Simulation summary

At the r2SCAN level, YNiSn2 [Immm] shows an absorptive part of the interband relative permittivity at 0.5 eV of 37, an absorptive part of the interband relative permittivity at 0.75 eV of 22, an absorptive part of the interband relative permittivity at 1 eV of 24, an absorptive part of the interband relative permittivity at 1.25 eV of 25, an absorptive part of the interband relative permittivity at 1.5 eV of 21 and an absorptive part of the interband relative permittivity at 2 eV of 22.
At the r2SCAN level, Mg2ZrNi [P4mm] shows an absorptive part of the interband relative permittivity at 0.5 eV of 50, an absorptive part of the interband relative permittivity at 0.75 eV of 34, an absorptive part of the interband relative permittivity at 1 eV of 41, an absorptive part of the interband relative permittivity at 1.25 eV of 21, an absorptive part of the interband relative permittivity at 1.5 eV of 16 and an absorptive part of the interband relative permittivity at 2 eV of 15.
According to r2SCAN, Sr3Ca4Mg [P4/mmm] has an absorptive part of the interband relative permittivity at 0.5 eV of 55, an absorptive part of the interband relative permittivity at 0.75 eV of 27, an absorptive part of the interband relative permittivity at 1 eV of 16, an absorptive part of the interband relative permittivity at 1.25 eV of 15, an absorptive part of the interband relative permittivity at 1.5 eV of 10 and an absorptive part of the interband relative permittivity at 2 eV of 4.1.
According to r2SCAN, Zr3Pd7Si4 [C2/m] has an absorptive part of the interband relative permittivity at 0.5 eV of 63, an absorptive part of the interband relative permittivity at 0.75 eV of 53, an absorptive part of the interband relative permittivity at 1 eV of 40, an absorptive part of the interband relative permittivity at 1.25 eV of 29, an absorptive part of the interband relative permittivity at 1.5 eV of 25 and an absorptive part of the interband relative permittivity at 2 eV of 21.
At the r2SCAN level, La8Si5Bi [I-4] shows an absorptive part of the interband relative permittivity at 3 eV of 14 and an absorptive part of the interband relative permittivity at 5 eV of 8.0.
At the r2SCAN level, Sr2Mg3Au4Al [P-4m2] shows an absorptive part of the interband relative permittivity at 3 eV of 4.5 and an absorptive part of the interband relative permittivity at 5 eV of 4.3.
At the r2SCAN level, Zr4InC2As [P-6m2] shows an absorptive part of the interband relative permittivity at 3 eV of 12 and an absorptive part of the interband relative permittivity at 5 eV of 9.1.
At the r2SCAN level, Hf2Pd [I4/mmm] shows an absorptive part of the interband relative permittivity at 0.5 eV of 29, an absorptive part of the interband relative permittivity at 0.75 eV of 31, an absorptive part of the interband relative permittivity at 1 eV of 25, an absorptive part of the interband relative permittivity at 1.25 eV of 26, an absorptive part of the interband relative permittivity at 1.5 eV of 23 and an absorptive part of the interband relative permittivity at 2 eV of 28.
According to r2SCAN, MgIn5Ga2 [I4/mmm] has an absorptive part of the interband relative permittivity at 3 eV of 4.2 and an absorptive part of the interband relative permittivity at 5 eV of 1.2.
At the r2SCAN level, tetragonal Zr2Fe shows an absorptive part of the interband relative permittivity at 3 eV of 15 and an absorptive part of the interband relative permittivity at 5 eV of 9.2.
At the r2SCAN level, Y3Pt4Al2 [C2/m] shows an absorptive part of the interband relative permittivity at 0.5 eV of 75, an absorptive part of the interband relative permittivity at 0.75 eV of 53, an absorptive part of the interband relative permittivity at 1 eV of 39, an absorptive part of the interband relative permittivity at 1.25 eV of 23, an absorptive part of the interband relative permittivity at 1.5 eV of 15 and an absorptive part of the interband relative permittivity at 2 eV of 11.
At the r2SCAN level, CeRu2Al10 [Cmcm] shows an absorptive part of the interband relative permittivity at 3 eV of 20 and an absorptive part of the interband relative permittivity at 5 eV of 12.
At the r2SCAN level, Y2TiInN [P4/mmm] shows an absorptive part of the interband relative permittivity at 3 eV of 13 and an absorptive part of the interband relative permittivity at 5 eV of 5.8.
At the r2SCAN level, epsilon-tricopper antimonide shows an absorptive part of the interband relative permittivity at 3 eV of 15 and an absorptive part of the interband relative permittivity at 5 eV of 7.2.
According to r2SCAN, Th2Rh5Ge2 [P4/mmm] has an absorptive part of the interband relative permittivity at 3 eV of 14 and an absorptive part of the interband relative permittivity at 5 eV of 10.
According to r2SCAN, TbAl3 [R-3m] has an absorptive part of the interband relative permittivity at 0.5 eV of 58, an absorptive part of the interband relative permittivity at 0.75 eV of 33, an absorptive part of the interband relative permittivity at 1 eV of 29, an absorptive part of the interband relative permittivity at 1.25 eV of 31, an absorptive part of the interband relative permittivity at 1.5 eV of 32 and an absorptive part of the interband relative permittivity at 2 eV of 27.
At the r2SCAN level, W4Mo5Cr [P4/mmm] shows an absorptive part of the interband relative permittivity at 3 eV of 23 and an absorptive part of the interband relative permittivity at 5 eV of 22.
According to r2SCAN, Sn2PSe [R-3m] has an absorptive part of the interband relative permittivity at 3 eV of 19 and an absorptive part of the interband relative permittivity at 5 eV of 4.3.
At the r2SCAN level, YPtZnAl2 [I4mm] shows an absorptive part of the interband relative permittivity at 3 eV of 11 and an absorptive part of the interband relative permittivity at 5 eV of 8.0.
At the r2SCAN level, Ag4Zn2Sn [I4/mmm] shows an absorptive part of the interband relative permittivity at 3 eV of 6.5 and an absorptive part of the interband relative permittivity at 5 eV of 3.3.
At the r2SCAN level, Mg4SnBi [C2/m] shows an absorptive part of the interband relative permittivity at 0.5 eV of 21, an absorptive part of the interband relative permittivity at 0.75 eV of 8.8, an absorptive part of the interband relative permittivity at 1 eV of 4.2, an absorptive part of the interband relative permittivity at 1.25 eV of 4.1, an absorptive part of the interband relative permittivity at 1.5 eV of 5.6 and an absorptive part of the interband relative permittivity at 2 eV of 12.
At the r2SCAN level, Pd6PtAg [Fm-3m] shows an absorptive part of the interband relative permittivity at 3 eV of 8.9 and an absorptive part of the interband relative permittivity at 5 eV of 5.0.
According to r2SCAN, Pd4Al3Ge [R3] has an absorptive part of the interband relative permittivity at 0.5 eV of 15, an absorptive part of the interband relative permittivity at 0.75 eV of 11, an absorptive part of the interband relative permittivity at 1 eV of 24, an absorptive part of the interband relative permittivity at 1.25 eV of 26, an absorptive part of the interband relative permittivity at 1.5 eV of 26 and an absorptive part of the interband relative permittivity at 2 eV of 29.
According to r2SCAN, ScPt6Ga [P4/mmm] has an absorptive part of the interband relative permittivity at 3 eV of 19 and an absorptive part of the interband relative permittivity at 5 eV of 9.6.
According to r2SCAN, V6IrSi [Pm-3] has an absorptive part of the interband relative permittivity at 3 eV of 18 and an absorptive part of the interband relative permittivity at 5 eV of 11.
At the r2SCAN level, LaY2Al3 [P4/mmm] shows an absorptive part of the interband relative permittivity at 3 eV of 15 and an absorptive part of the interband relative permittivity at 5 eV of 4.0.
According to r2SCAN, Ca2Cu7Ga3 [P2/m] has an absorptive part of the interband relative permittivity at 3 eV of 7.2 and an absorptive part of the interband relative permittivity at 5 eV of 6.4.
At the r2SCAN level, V6Mo5As [Immm] shows an absorptive part of the interband relative permittivity at 3 eV of 28 and an absorptive part of the interband relative permittivity at 5 eV of 15.
According to r2SCAN, Zr2PdPtAl2 [P-6m2] has an absorptive part of the interband relative permittivity at 0.5 eV of 63, an absorptive part of the interband relative permittivity at 0.75 eV of 35, an absorptive part of the interband relative permittivity at 1 eV of 28, an absorptive part of the interband relative permittivity at 1.25 eV of 30, an absorptive part of the interband relative permittivity at 1.5 eV of 24 and an absorptive part of the interband relative permittivity at 2 eV of 15.
At the r2SCAN+rVV10 level, Sr5Au2N2 [C2/m] shows an absorptive part of the interband relative permittivity at 0.5 eV of 23, an absorptive part of the interband relative permittivity at 0.75 eV of 14, an absorptive part of the interband relative permittivity at 1 eV of 10, an absorptive part of the interband relative permittivity at 1.25 eV of 10, an absorptive part of the interband relative permittivity at 1.5 eV of 8.0 and an absorptive part of the interband relative permittivity at 2 eV of 10.
At the r2SCAN level, SrZn2GaSi [Imm2] shows an absorptive part of the interband relative permittivity at 0.5 eV of 40, an absorptive part of the interband relative permittivity at 0.75 eV of 19, an absorptive part of the interband relative permittivity at 1 eV of 12, an absorptive part of the interband relative permittivity at 1.25 eV of 13, an absorptive part of the interband relative permittivity at 1.5 eV of 13 and an absorptive part of the interband relative permittivity at 2 eV of 19.
At the r2SCAN level, yttrium monoxide (YO) [Fddd] shows an absorptive part of the interband relative permittivity at 0.5 eV of 16, an absorptive part of the interband relative permittivity at 0.75 eV of 29, an absorptive part of the interband relative permittivity at 1 eV of 17, an absorptive part of the interband relative permittivity at 1.25 eV of 11, an absorptive part of the interband relative permittivity at 1.5 eV of 8.3 and an absorptive part of the interband relative permittivity at 2 eV of 4.5.